Calculated properties

monoclinic PtNa₂S₃ (No. 12) by r2SCAN shifted to the HSE06 gap → computed energy difference ΔE (absorption onset minus band gap) 0.28 eV, photon energy at which the direct absorption coefficient reaches 10 μm⁻¹ 2.37 eV, direct absorption coefficient at 589 nm 0.00 per μm, theoretical maximum power conversion efficiency of a 0.5 μm thick solar cell from direct absorption 13.9 %
tetragonal RuScSbO₆ (No. 102) by r2SCAN shifted to the HSE06 gap → computed energy difference ΔE (absorption onset minus band gap) 0.03 eV, photon energy at which the direct absorption coefficient reaches 10 μm⁻¹ 3.38 eV, direct absorption coefficient at 589 nm 0.00 per μm, theoretical maximum power conversion efficiency of a 0.5 μm thick solar cell from direct absorption 10.1 %
MnCr2NbO8 (Cmmm) by r2SCAN+U shifted to the HSE06 gap → computed energy difference ΔE (absorption onset minus band gap) 0.01 eV, photon energy at which the direct absorption coefficient reaches 10 μm⁻¹ 0.97 eV, direct absorption coefficient at 589 nm 3.8 per μm, theoretical maximum power conversion efficiency of a 0.5 μm thick solar cell from direct absorption 30.9 %
trigonal TiNpAgO₆ (No. 163) by r2SCAN shifted to the HSE06 gap → computed energy difference ΔE (absorption onset minus band gap) 0.07 eV, photon energy at which the direct absorption coefficient reaches 10 μm⁻¹ 2.05 eV, direct absorption coefficient at 589 nm 14 per μm, theoretical maximum power conversion efficiency of a 0.5 μm thick solar cell from direct absorption 22.7 %